crystal & space group & system & theory & remark & result \\
\hline
Sr2CaO3 & P-3m1 & Ca on Sr's site, in the growth that favours it most & r2SCAN with HSE06 band edges & - & defect formation energy at mid-gap 0.10 eV \\
orthorhombic Eu$_{2}$NaO$_{3}$ & Immm & - & DFT-r2SCAN & - & magnetization M 2.17 Bohr magnetons per atom \\
orthorhombic CrBaRbF$_{6}$ & Imma & - & r2SCAN+U & - & fluorine 2p occupation number per atom 5.7; barycentre of the filled part of the F 2p band referenced to the valence band edge E$_{v}$ -3.23 eV \\
glassy S-Ge (33 at.% Ge, balance S) & - & - & r2SCAN+rVV10 & a learned potential made the glass & harmonic c$_{V}$ at 500 K 0.523 J/g·K; harmonic c$_{V}$ at 600 K 0.530 J/g·K \\
LaB2C & R-3m & - & MACE-MPA-0 (machine-learned potential) & - & volume per atom 12.8 Å^3/atom \\
hexagonal Pt$_{6}$WCr & P$\bar{6}$m2 & - & DFT-PBEsol & - & spin polarization near the Fermi level 31.02 %; Voigt–Reuss–Hill shear modulus 96.94 GPa; Young's modulus E in the Hill approximation 261.0 GPa; elastic modulus C$_{11}$ 450.4 GPa; elastic modulus C$_{12}$ 198.6 GPa; elastic modulus C$_{13}$ 205.6 GPa \\
tetragonal V$_{4}$MgO$_{9}$ & P4/n & - & r2SCAN+U & - & V–O nearest-neighbor distance 1.61 Å; Mg–O nearest-neighbor distance 2.27 Å \\
Cu2Br3Cl & Pm & - & rVV10 & - & density ρ 4.511 g/cm^3; mean nearest-neighbour distance 2.406 Å; length of lattice vector a 6.815 Å; b-axis lattice constant 3.480 Å; c lattice constant 7.004 Å; conventional unit-cell parameter β 117.0 deg \\
orthorhombic Zn$_{3}$PtY$_{2}$ & Pmm2 & - & DFT-r2SCAN & - & unscreened plasma frequency 4.45 eV; rms band velocity at the Fermi level 5.26 ×10⁵ m/s; interconnect figure of merit ρλ 13.7 ×10⁻¹⁶ Ω m²; minimum plasma frequency 4.08 eV; largest principal plasma frequency 5.00 eV; ρλ along the most favorable axis 10.9 ×10⁻¹⁶ Ω m² \\
tetragonal CuIr$_{3}$Hf$_{4}$ & I4/mmm & - & DFT-r2SCAN & - & unscreened Drude plasma energy 4.05 eV; lowest bare plasma energy over all polarisations 3.90 eV; energy of the lowest plasmon mode 15.90 eV; plasmonic figure of merit −ε′/ε″ at 633 nm 0.20; fraction of incident sunlight absorbed by an opaque specimen 43 %; VLT (10 nm film) 32 % \\
trigonal RbCs$_{2}$Sb$_{2}$Cl$_{9}$ & P$\bar{3}$m1 & - & r2SCAN+rVV10 & - & antimony 5p occupation number per atom 2.0; chlorine 3p occupation number per atom 5.5; barycentre of the filled part of the Cl 3p band referenced to the valence band edge E$_{v}$ -3.01 eV \\
monoclinic Pt$_{3}$Ni$_{3}$Co$_{2}$Fe & C2 & transition: Curie & r2SCAN linear response, Monte Carlo & - & Curie point from linear-response theory 1158 K \\
TaHfWMo & F-43m & - & PET-OMAD-S (machine-learned potential) & - & Voigt–Reuss–Hill shear modulus 40.96 GPa; Young's modulus E in the Hill approximation 114.5 GPa; elastic modulus C$_{11}$ 247.8 GPa; elastic modulus C$_{12}$ 155.9 GPa; elastic modulus C$_{44}$ 37.92 GPa; ν$_{H}$ 0.398 \\
orthorhombic Cd$_{4}$PbTe$_{5}$ & Imm2 & - & DFT-r2SCAN & - & volume per atom 37.5 Å^3/atom \\
orthorhombic Sc$_{4}$SbTe$_{3}$ & Cmmm & neutral interstitial scandium, 32-atom cell, from the pure elements & DFT-HSE06 & doubtful: it includes the strain energy of another functional's geometry & E$_{f}$ 2.94 eV \\
I4/mcm Nb5Si3(110) on Fm-3m Ag(111) & - & - & r2SCAN+rVV10 & - & work of separation 2.69 J/m2; d$_{min}$ (film–substrate) 2.62 Å; work function of Nb$_{5}$Si$_{3}$ minus that of Ag -0.45 eV \\